Simulation summary

At the DFT (r2SCAN) level, La2Au3Ga6 (P-62m) shows a Fermi-level density of states of 0.49 per eV per atom. At the DFT (r2SCAN) level, Cs2BiWO4(PO4) (Ibca, No. 73) shows an average Bader volume of Cs of 35.6 Å^3, an average Bader volume of Bi of 16.7 Å^3, an average Bader volume of W of 12.3 Å^3, an average Bader volume of P of 2.9 Å^3 and an average Bader volume of O of 17.3 Å^3. According to AM05, MnNi3Ga2 (P-3m1, No. 164) (parallel spins) has a volume per atom of 11.7 Å3/atom. At the DFT (r2SCAN) level, ScAg2In (Fm-3m) shows a number of electrons in occupied 3d states per Sc atom of 1.9, an occupied Sc 3d band centre relative to EF of -1.93 eV, a number of electrons in occupied 4d states per Ag atom of 9.7, an occupied Ag 4d band centre relative to EF of -5.40 eV, a number of electrons in occupied 5s states per In atom of 1.3 and an occupied In 5s band centre relative to EF of -6.27 eV. At the r²SCAN with HSE06's shift level, amorphous Al78B13Si9 oxynitride with 10% N (remark: a learned potential made the glass) shows a theoretical Tauc band gap of 5.705 eV and a RI at 633 nm of 1.686. According to DFT (r2SCAN), AgAuP4 (Cmmm, No. 65) has an unscreened Drude plasma energy of 4.32 eV, a minimum unscreened plasma energy over polarizations of 3.24 eV, a position of the lowest plasmon resonance of 16.51 eV, a plasmonic figure of merit −ε′/ε″ at 633 nm of 0.11, a percentage of solar radiation absorbed by an opaque slab of 52 % and a fraction of daylight transmitted by a 10-nm-thick film of 46 %. At the r²SCAN+rVV10 level, Ba2TiS4 (P2_1/c, No. 14) shows an average Bader volume of Ba of 27.0 Å^3, an average Bader volume of Ti of 10.0 Å^3 and an average Bader volume of S of 32.2 Å^3. According to DFT (r2SCAN), Zr2Ru12Si7 (P-6) has a volume per atom of 14.3 Å3/atom. At the a dielectric-dependent hybrid + SOC level, the β-Al0.5In0.25Ga1.25O3/β-AlxIn1−xGaO3 (x = 0.5) interface, (001) orientation, at the in-plane lattice constant of β-Ga2O3 shows a barrier height for electrons going from β-Al0.5In0.25Ga1.25O3 to β-Al0.5In0.5GaO3 of -0.206 eV, a theoretical band gap of β-Al0.5In0.25Ga1.25O3 of 5.159 eV and a theoretical band gap of β-Al0.5In0.5GaO3 of 4.815 eV. At the DFT (r2SCAN) level, Y5In4Ga (P4/mmm) shows a C11 of 80.1 GPa, a C12 of 51.7 GPa, a C13 of 57.4 GPa, a C33 of 71.7 GPa, a C44 of 48.3 GPa and a C66 of 50.5 GPa. At the r²SCAN+rVV10 level, CaIn2S4 (Pnma) shows a ρ_calc of 3.83 g/cm³, a decomposition energy ΔEd (compound minus competing phases) of 2 meV atom⁻¹ and an energy of cohesion of 4.08 eV per atom. Measurements on CaIn2S4 (spinel, Fd-3m) find a density of 4.1 g/cm³. At the r²SCAN+rVV10 level, cubic antiperovskite Ba3AsN shows a theoretical minimum direct energy gap of 0.14 eV. According to DFT (r2SCAN), La2Cu (Cmcm, No. 63) has a magnetization M of 0.00 μ_B/atom. According to DFT (r2SCAN), YMgGa (P-62m, No. 189) has a ρ_calc of 4.50 g/cm³, a decomposition energy ΔEd (compound minus competing phases) of -50 meV atom⁻¹, an energy of cohesion of 3.47 eV per atom and a DOS at EF of 0.11 per eV per atom. At the DFT (r2SCAN) level, Co5Ni6Pd (Cmmm, No. 65) shows an electric field gradient (EFG) Vzz at palladium nuclei of 0.71 ×10²¹ V/m², a palladium electric field gradient (EFG) asymmetry parameter of 0.20, an unsigned quadrupole coupling constant (QCC) of Pd of 11.3 MHz and a highest NQR transition frequency for Pd of 3.38 MHz. According to r²SCAN+rVV10, Sr2CuO2I2 (I4/mmm) has a separation of the two highest valence bands in the VBM spin channel of 0.28 eV.